Simulation summary

KCuZrS₃ (Cmcm, No. 63) by DFT-r2SCAN => high-frequency dielectric constant ε∞ 7.10, lattice contribution to the permittivity ε_latt 28.5, refr. index 2.66, optical birefringence 0.862, below-gap reflectance 0.206, electronic polarizability αe 20.8 Å³ per formula unit
K3NdV2O8 (P21/m) by DFT-HSE06 => high-frequency dielectric constant ε∞ 3.09, refr. index 1.76, optical birefringence 0.071, below-gap reflectance 0.075, electronic polarizability αe 21.7 Å³ per formula unit